First-principles data

formula	space group	case	method	remark	result
L12 AuCu3	-	temp. 300 K	r²SCAN	metallic, and in good metals electrons carry most of the heat; the lattice part leaves out scattering by electrons, so may be too high	lattice thermal conductivity 3.6 W/(m K); isotopically pure lattice thermal conductivity 3.6 W/(m K); lattice thermal conductivity in 100 nm grains 2.7 W/(m K); lattice thermal diffusivity 1.2 mm²/s; isochoric heat capacity 3.05 MJ/(m³ K); heat capacity weighted anharmonic linewidth percent of frequency 3.5
tetragonal ordered Ba0.5Sr0.5Te2	P4/nbm	temp. 300 K	r²SCAN+rVV10	-	lattice thermal conductivity 1.5 W/(m K); isotopically pure lattice thermal conductivity 1.5 W/(m K); lattice thermal conductivity in 100 nm grains 1.2 W/(m K); lattice thermal diffusivity 1.4 mm²/s; isochoric heat capacity 1.11 MJ/(m³ K); heat capacity weighted anharmonic linewidth percent of frequency 2.5
monoclinic ZrRhCa2O6	P21/c	temp. 600 K	r²SCAN	-	lattice thermal conductivity 3.3 W/(m K); isotopically pure lattice thermal conductivity 3.3 W/(m K); lattice thermal conductivity in 100 nm grains 2.7 W/(m K); lattice thermal diffusivity 1.0 mm²/s; isochoric heat capacity 3.22 MJ/(m³ K); heat capacity weighted anharmonic linewidth percent of frequency 4.5
CdSiAsP	I212121	at 300 K	r²SCAN	-	lattice thermal conductivity 8.8 W/(m K); isotopically pure lattice thermal conductivity 8.9 W/(m K); lattice thermal conductivity in 100 nm grains 3.0 W/(m K); lattice thermal diffusivity 5.4 mm²/s; isochoric heat capacity 1.62 MJ/(m³ K); heat capacity weighted anharmonic linewidth percent of frequency 1.0
orthorhombic ZnBaOSe	Cmcm	temp. 300 K	r²SCAN	-	lattice thermal conductivity 2.2 W/(m K); isotopically pure lattice thermal conductivity 2.2 W/(m K); lattice thermal conductivity in 100 nm grains 1.8 W/(m K); lattice thermal diffusivity 1.2 mm²/s; isochoric heat capacity 1.83 MJ/(m³ K); heat capacity weighted anharmonic linewidth percent of frequency 4.6
trigonal V2BaSiO8	P-3	temp. 600 K	r²SCAN	-	lattice thermal conductivity 1.8 W/(m K); isotopically pure lattice thermal conductivity 1.8 W/(m K); lattice thermal conductivity in 100 nm grains 1.7 W/(m K); lattice thermal diffusivity 0.68 mm²/s; isochoric heat capacity 2.67 MJ/(m³ K); heat capacity weighted anharmonic linewidth percent of frequency 6.2
triclinic ordered GeSe0.875S0.125	P-1	temp. 300 K	r²SCAN+rVV10	-	lattice thermal conductivity (a) 5.7 W/(m K); lattice thermal conductivity (b) 5.7 W/(m K); lattice thermal conductivity (c) 2.0 W/(m K)
rhombohedral SnZrMn2O6	R3	temp. 600 K	r²SCAN+U	-	lattice thermal conductivity (a) 3.7 W/(m K); lattice thermal conductivity (b) 3.7 W/(m K); lattice thermal conductivity (c) 3.4 W/(m K)
monoclinic VSrO3	P21/m	temp. 300 K	r²SCAN+U	-	lattice thermal conductivity 4.7 W/(m K); isotopically pure lattice thermal conductivity 4.7 W/(m K); lattice thermal conductivity in 100 nm grains 3.2 W/(m K); lattice thermal diffusivity 2.2 mm²/s; isochoric heat capacity 2.13 MJ/(m³ K); heat capacity weighted anharmonic linewidth percent of frequency 3.0
hexagonal gadolinium indate	-	temp. 300 K	r²SCAN	-	lattice thermal conductivity (a) 12 W/(m K); lattice thermal conductivity (b) 12 W/(m K); lattice thermal conductivity (c) 13 W/(m K)
tetragonal MnSrGe	P4/nmm	temp. 600 K	r²SCAN+rVV10	-	lattice thermal conductivity (a) 3.6 W/(m K); lattice thermal conductivity (b) 3.6 W/(m K); lattice thermal conductivity (c) 2.0 W/(m K)
orthorhombic lithium gallium diselenide	Pna21	temp. 600 K	r²SCAN	-	lattice thermal conductivity 3.4 W/(m K); isotopically pure lattice thermal conductivity 3.4 W/(m K); lattice thermal conductivity in 100 nm grains 2.1 W/(m K); lattice thermal diffusivity 2.0 mm²/s; isochoric heat capacity 1.72 MJ/(m³ K); heat capacity weighted anharmonic linewidth percent of frequency 3.3
orthorhombic CrInZnSe4	Imma	temp. 300 K	r²SCAN	-	lattice thermal conductivity (a) 5.0 W/(m K); lattice thermal conductivity (b) 4.3 W/(m K); lattice thermal conductivity (c) 4.6 W/(m K)
triclinic Co3Cs4F10	P-1	temp. 300 K	r²SCAN+U	-	lattice thermal conductivity 0.75 W/(m K); isotopically pure lattice thermal conductivity 0.75 W/(m K); lattice thermal conductivity in 100 nm grains 0.68 W/(m K); lattice thermal diffusivity 0.37 mm²/s; isochoric heat capacity 2.05 MJ/(m³ K); heat capacity weighted anharmonic linewidth percent of frequency 7.0
SrCa2WN4	Pmn21	at 300 K	r²SCAN	-	lattice thermal conductivity 6.8 W/(m K); isotopically pure lattice thermal conductivity 6.9 W/(m K); lattice thermal conductivity in 100 nm grains 4.2 W/(m K); lattice thermal diffusivity 3.7 mm²/s; isochoric heat capacity 1.84 MJ/(m³ K); heat capacity weighted anharmonic linewidth percent of frequency 1.8
Mg2MnSbO6	P1	at 600 K	r²SCAN+U	-	lattice thermal conductivity 5.4 W/(m K); isotopically pure lattice thermal conductivity 5.4 W/(m K); lattice thermal conductivity in 100 nm grains 4.1 W/(m K); lattice thermal diffusivity 1.5 mm²/s; isochoric heat capacity 3.59 MJ/(m³ K); heat capacity weighted anharmonic linewidth percent of frequency 2.8
triclinic Ni7CoSi8	P-1	temp. 300 K	r²SCAN	metallic, and in good metals electrons carry most of the heat; the lattice part leaves out scattering by electrons, so may be too high	lattice thermal conductivity 10 W/(m K); isotopically pure lattice thermal conductivity 10 W/(m K); lattice thermal conductivity in 100 nm grains 6.5 W/(m K); lattice thermal diffusivity 3.3 mm²/s; isochoric heat capacity 3.02 MJ/(m³ K); heat capacity weighted anharmonic linewidth percent of frequency 0.99